Simulation summary

* Ir(001) on YF3(001) (β-YF3 structure): r2SCAN+rVV10 (remark: this method failed a lab check: a work of adhesion's change between two substrates) work of separation 0.88 J/m², work of adhesion (at most twice the metal's surface energy) 0.88 J/m², contact angle 139 degrees